DFT results

LDA gives rock-salt vanadium carbide in Fm-3m, No. 225 a unit cell volume (Z = 4) of 68.34 Å³.
r2SCAN gives LaPdGa2 in Cmcm, No. 63 a volume of the conventional unit cell of 341.2 Å³ and a number of formula units Z of 4.
SevenNet-l3i5 (machine-learned potential) predicts that titanium trialuminide in Imm2, No. 44 has a unit-cell volume (8 atoms) of 130.2 Å³.
r2SCAN predicts that Zn5STe4 in R3m, No. 160 has a volume of the unit cell (hexagonal axes) of 801.0 Å³ and a number of formula units Z of 3.
r2SCAN predicts that Y2LuAlS6 in R3, No. 146 has a unit-cell volume (hexagonal axes, 30 atoms) of 677.6 Å³ and a volume per atom of 22.59 Å³.
r2SCAN gives Dy2Rh3In in P-3m1, No. 164 a unit cell volume (Z = 2) of 221.0 Å³ and a volume per atom of 18.42 Å³.
AM05 predicts that ZnIn2GeN4 in I-42m, No. 121 has a unit cell volume (Z = 2) of 216.6 Å³ and a volume per atom of 13.54 Å³.
PBEsol+D3(BJ) predicts that InGaN2 in P-4m2, No. 115 has a volume of the unit cell of 53.19 Å³ and a number of atoms in the cell of 4.